{"formula": "ScPSe2S2", "sg": "P-1, No. 2", "case": "hole-type charge carriers", "xc": "HSE06 + SOC", "Seebeck coefficient at 600 K (doping 1e+18 per cm³) [μV/K]": 721, "Seebeck coefficient at 600 K (doping 1e+19 per cm³) [μV/K]": 522, "Seebeck coefficient at 600 K (doping 1e+20 per cm³) [μV/K]": 326, "Seebeck coefficient at 600 K (doping 1e+21 per cm³) [μV/K]": 148}